Calculated properties

- C$_{14}$H$_{9}$NOS [P2$_{1}$]: r²SCAN+rVV10 N 2p PDOS per atom integrated over occupied states 3.5, nitrogen 2p band centre (filled states only, valence band top at zero) -3.22 eV, S 3p PDOS per atom integrated over occupied states 3.9, sulfur 3p band centre (filled states only, valence band top at zero) -2.38 eV
- Am1 I4 Pb1 [C2/m]: r²SCAN+rVV10 I 5p PDOS per atom integrated over occupied states 5.2, iodine 5p band centre (filled states only, valence band top at zero) -3.77 eV
- Ca$_{4}$SbTe$_{2}$I [I4/mmm]: r²SCAN+rVV10 Te 5p PDOS per atom integrated over occupied states 5.4, tellurium 5p band centre (filled states only, valence band top at zero) -2.14 eV, I 5p PDOS per atom integrated over occupied states 5.7, iodine 5p band centre (filled states only, valence band top at zero) -4.36 eV
- Th$_{4}$GeAsSe$_{2}$ [P2/m]: r²SCAN+rVV10 Th 6d PDOS per atom integrated over occupied states 2.7, normalized first moment of the occupied Th 6d projected density of states about E$_{F}$ -3.06 eV, Th 5f PDOS per atom integrated over occupied states 0.6, normalized first moment of the occupied Th 5f projected density of states about E$_{F}$ -1.80 eV, Ge 4s PDOS per atom integrated over occupied states 1.2, normalized first moment of the occupied Ge 4s projected density of states about E$_{F}$ -8.39 eV
- Cs$_{2}$PaI$_{5}$Cl [I4mm]: r²SCAN+rVV10 Cs 5p PDOS per atom integrated over occupied states 6.0, cesium 5p band centre (filled states only, valence band top at zero) -8.97 eV, Pa 6d PDOS per atom integrated over occupied states 2.4, Pa 5f PDOS per atom integrated over occupied states 1.9, protactinium 5f band centre (filled states only, valence band top at zero) -1.04 eV, I 5p PDOS per atom integrated over occupied states 5.3
- Sr$_{2}$AuP$_{2}$ [C2/m]: r²SCAN+rVV10 Au 5d PDOS per atom integrated over occupied states 9.6, normalized first moment of the occupied Au 5d projected density of states about E$_{F}$ -5.85 eV, P 3p PDOS per atom integrated over occupied states 4.4, normalized first moment of the occupied P 3p projected density of states about E$_{F}$ -3.21 eV
- LaCe$_{2}$UO$_{8}$ [Pmmm]: r²SCAN+U La 5d PDOS per atom integrated over occupied states 1.1, lanthanum 5d band centre (filled states only, valence band top at zero) -3.58 eV, La 4f PDOS per atom integrated over occupied states 0.2, lanthanum 4f band centre (filled states only, valence band top at zero) -2.42 eV, Ce 5d PDOS per atom integrated over occupied states 1.3, cerium 5d band centre (filled states only, valence band top at zero) -3.95 eV
- MgPd$_{4}$Pt [Cmmm]: DFT-r2SCAN Pd 4d PDOS per atom integrated over occupied states 9.4, normalized first moment of the occupied Pd 4d projected density of states about E$_{F}$ -2.63 eV, Pt 5d PDOS per atom integrated over occupied states 9.1, normalized first moment of the occupied Pt 5d projected density of states about E$_{F}$ -2.96 eV